First-principles data

crystal & space group & method & remark & result \\
\hline
orthorhombic PtK2Sb2 & Cmcm, orthorhombic & r2SCAN & - & unit-cell volume (20 atoms) 658.7 Å³ \\
triclinic SnLi4O4 & P-1, triclinic & MACE-MPA-0 (machine-learned potential) & - & unit-cell volume (9 atoms) 103.7 Å³ \\
rhombohedral YGaO3 & R-3c, rhombohedral & r2SCAN & - & unit-cell volume (hexagonal axes) 328.7 Å³; number of formula units Z 6 \\
tetragonal BiTiZr2 & P4/mmm, tetragonal & r2SCAN & - & unit-cell volume 89.08 Å³; number of atoms in the cell 4 \\
Nb2O5 & Pmmn & r2SCAN+rVV10 & - & unit-cell volume 195.0 Å³; number of formula units Z 2; volume per atom 13.93 Å³ \\
ZrSnTe4 & Cmc21 & optB86b-vdW & - & unit-cell volume (Z = 4) 756.5 Å³ \\
orthorhombic lanthanum indate & Pnma, orthorhombic & PBE & - & unit-cell volume (20 atoms) 289.5 Å³ \\
hexagonal ZnHf2C & P6_3/mmc, hexagonal & HSE06 & - & unit-cell volume (Z = 2) 132.5 Å³ \\
tetragonal Zn3Mg2S4Se & I-4m2, tetragonal & r2SCAN+D4 & - & unit-cell volume 423.3 Å³; number of formula units Z 2 \\
tetragonal NiFeCaAs2 & I-4m2, tetragonal & PET-OMat-S (machine-learned potential) & not the ground state & unit-cell volume 168.6 Å³; number of atoms in the cell 10; volume per atom 16.86 Å³ \\
orthorhombic Ni2LaAsN & Cmcm, orthorhombic & PBEsol & - & unit-cell volume (20 atoms) 284.4 Å³ \\
orthorhombic AlPtCoTi & Pmma, orthorhombic & EAM (force field) & - & unit-cell volume (8 atoms) 117.4 Å³; volume per atom 14.67 Å³ \\